Computed values

Within r2SCAN+rVV10, In2GaBi in P4/mmm is found to have a volume of 25.7 Å3/atom.

SrMgIrZn in R3m, no. 160 was studied in r²SCAN, where its CIELAB lightness L* equals 79, its color coordinate a* equals 0.00, its CIELAB b* equals -3 and its CIE 1976 a,b chroma equals 3.

Within optB88-vdW, substitutional Hf on the Ti site in TiPdGe in P-62m, no. 189 (16.7% Hf-doped) is found to have an average DOS within approximately ±0.4 eV of the Fermi level of 0.608 states/eV per atom.

Within r²SCAN, Cs3NaHg2H8 in P-3m1, no. 164 is found to have a dNN(Hg–H) of 1.74 Å, a dNN(Na–H) of 2.44 Å and a dNN(Cs–H) of 3.03 Å.

Within r²SCAN, Al2BiP in I-42d (remark: signs depend on the cell's orientation) is found to have a SHG tensor component d14 of -35.4 pm/V.

An O self-interstitial in Bi6ZnO7(PO4)2 in C2, no. 5 (in the growth regime where the defect forms most readily) was studied in r2SCAN with HSE06 band edges, where its defect formation energy ΔHD,q (q = +1, EF = EV) equals 1.62 eV, its defect formation energy ΔHD,q (q = 0, EF = EV) equals 2.64 eV and its defect formation energy ΔHD,q (q = -2, EF = EV) equals 5.49 eV.

Substitutional C on the As site in CdGa4As4S in R3m, no. 160 (Wyckoff position 3a at (0, 0, 0.25), chemical potentials most favourable to the defect) was studied in r2SCAN with HSE06 band edges, where its formation energy with the Fermi level at midgap equals 1.41 eV.

NiMn2Te2 in Ibam, no. 72 was studied in r2SCAN+rVV10, where its dNN(Ni–Te) equals 2.60 Å and its dNN(Ni–Mn) equals 2.67 Å.

Within r2SCAN shifted to the HSE06 gap, KNa2LiH4 in Cmcm, no. 63 is found to have a static refractive index n(0) of 1.64, an ion-clamped dielectric constant of 2.69, an index of refraction at 589 nm of 1.69, a long-wavelength Δn of 0.003, a birefringence value (Δn) at λ = 589 nm of 0.004 and an Abbe's number of 20.

RbAuPaTe3 in Cmcm, no. 63 was studied in HSE, where its calculated Eg (direct) equals 1.70 eV.

ordered Hg0.3125Cd0.6875P2 in P1, no. 1 was studied in r2SCAN+rVV10, where its calculated electronic band gap equals 0.63 eV.

Within r²SCAN, La6Ru2Ir in C2/m is found to have a density of states at the Fermi level of 0.80 per eV per atom.